crystal	space group	method	remark	result
Ga3CdZn2V	C2/m	GGA-PBEsol	-	average volume per atom 16 Å3/atom
Cu4WHf	F-43m	HSE	doubtful	lowest Γ-point phonon frequency excluding acoustic modes (imaginary reported as negative) 105.0 cm^-1